compound & symmetry & functional & result \\
\hline
InSn & P63/mmc & DFT (r2SCAN) & unit cell volume (4 atoms) 115.9 Å³ \\
CuV2O6 & P-1 & PET-OMat-S (machine-learned potential) & unit cell volume (9 atoms) 123.4 Å³; volume per atom 13.72 Å³ \\
BeHgZn3S5 & Imm2 & DFT (r2SCAN) & unit cell volume (20 atoms) 392.2 Å³; volume per atom 19.61 Å³ \\
Hg3Cd2 & Fdd2 & DFT (r2SCAN) & unit cell volume 996.8 Å³; number of formula units Z 8; volume per atom 24.92 Å³ \\
NbRh2Al3 & P4/mmm & PET-OMat-S (machine-learned potential) & unit cell volume 87.87 Å³; number of atoms in the cell 6 \\
Ca2MgTe2S & Immm & optB88-vdW & unit cell volume (Z = 2) 329.3 Å³ \\
In4P3As & Cm & DFT-PBEsol & unit cell volume (16 atoms) 414.8 Å³ \\
YTiP2 & R-3m & DFT (LDA) & unit cell volume (hexagonal axes, Z = 3) 212.0 Å³ \\
LiTi7Al24 & P4/mmm & DFT (r2SCAN) & unit cell volume 502.4 Å³; number of atoms in the cell 32 \\
Mg2Ge4Te2SSe3 & Cm & DFT (r2SCAN) & unit cell volume 575.1 Å³; number of formula units Z 2 \\
MnOCl2 & Immm & r²SCAN+U+rVV10 & unit cell volume 136.7 Å³; number of atoms in the cell 8; volume per atom 17.09 Å³ \\
LiMn2O4 & Fd-3m & DFT (r2SCAN) & unit cell volume 528.2 Å³; number of atoms in the cell 56; volume per atom 9.431 Å³ \\
Mg2HfSiO6 & R3 & DFT-PBEsol & unit cell volume (hexagonal axes, 30 atoms) 298.9 Å³ \\
cubic perovskite PbZrO3 & - & CHGNet 0.3.0 (machine-learned potential) & unit cell volume 74.67 Å³; number of atoms in the cell 5 \\
Ti2N2O & Cmc2_1 & DFT-PBEsol & unit cell volume (Z = 4) 325.4 Å³ \\
Fe5Si3 & Cmcm & DFT (r2SCAN) & unit cell volume (32 atoms) 365.1 Å³; volume per atom 11.41 Å³ \\
InGaBiI & P6_3mc & DFT-PBE & unit cell volume (8 atoms) 301.3 Å³ \\
LaAu2Ge & Cmcm & DFT-PBE & unit cell volume (16 atoms) 353.8 Å³ \\
B2 ScRu & - & PET-OMat-S (machine-learned potential) & unit cell volume (Z = 1) 33.12 Å³; volume per atom 16.56 Å³ \\
WReS3Se & P3m1 & PBE+D3(BJ) & unit cell volume 213.6 Å³; number of atoms in the cell 12 \\
Hf2N2Se & P6_3/mmc & r²SCAN+D3(BJ) & unit cell volume 147.7 Å³; number of atoms in the cell 10; volume per atom 14.77 Å³ \\
Ag2BiTaO6 & R3 & DFT (r2SCAN) & unit cell volume (hexagonal axes, 30 atoms) 425.1 Å³ \\
Y2Zr2Ag & I4/mmm & DFT (r2SCAN) & unit cell volume 250.8 Å³; number of formula units Z 2 \\
TaW2Al6 & C222 & DFT (LDA) & unit cell volume 274.0 Å³; number of formula units Z 2 \\
Rh3PtSn2 & Pmc2_1 & DFT (r2SCAN) & unit cell volume (12 atoms) 192.4 Å³ \\
CaPb2TeO6 & C2/m & DFT (r2SCAN) & unit cell volume (20 atoms) 285.8 Å³ \\
ZrPdCuZn & F-43m & DFT (r2SCAN) & unit cell volume (16 atoms) 249.8 Å³; volume per atom 15.61 Å³ \\
InGa3N4 & Cm & DFT (r2SCAN) & unit cell volume 197.9 Å³; number of formula units Z 2 \\
Li2MoSe4 & Fd-3m & DFT (r2SCAN) & unit cell volume (56 atoms) 1311 Å³ \\
LiErS2 & R-3m & DFT-PBEsol & unit cell volume (hexagonal axes) 230.6 Å³; number of atoms in the cell 12 \\
YFeO3 & R3c & DFT (r2SCAN) & unit cell volume (hexagonal axes, 30 atoms) 348.6 Å³ \\
WCu5 & P-62m & r²SCAN+SOC & unit cell volume 73.48 Å³; number of formula units Z 1 \\